- Pb4CI4 (No. 139): PET-MAD-S 1.6 (machine-learned potential) unit-cell volume 575.4 Å³, number of formula units Z 2
- Cd2Hg3Te5 (No. 119): DFT (r2SCAN) unit-cell volume 708.1 Å³, number of formula units Z 2, volume per atom 35.40 Å³
- Mn3VO4 (Pm-3m): r2SCAN+U unit-cell volume (Z = 1) 85.92 Å³
- NaCl-type plutonium monoantimonide: DFT (r2SCAN) unit-cell volume (Z = 4) 250.2 Å³
- Ba2ScMoO6 (No. 225): MACE-MPA-0 (machine-learned potential) unit-cell volume 571.4 Å³, number of formula units Z 4
- Y2S2Se (No. 166): rVV10 unit-cell volume (hexagonal axes) 402.5 Å³, number of formula units Z 3
- mercury(II) oxide (HgO) (No. 160): MACE-MPA-0 (machine-learned potential) unit-cell volume (hexagonal axes) 112.4 Å³, number of formula units Z 3
- Ca3SnPb2Se6 (No. 12): DFT (r2SCAN) unit-cell volume (Z = 2) 662.1 Å³
- Zr2MnZn (No. 123): r2SCAN+rVV10 unit-cell volume (4 atoms) 67.92 Å³
- Y3Sc3P2As3Sb (Cm): hybrid DFT (HSE06) unit-cell volume (24 atoms) 546.0 Å³
- MoSnSi (No. 153): MACE-MPA-0 (machine-learned potential) unit-cell volume (Z = 3) 146.3 Å³, volume per atom 16.25 Å³
- Pt5BeSi2 (P4/nmm): DFT (r2SCAN) unit-cell volume (16 atoms) 231.2 Å³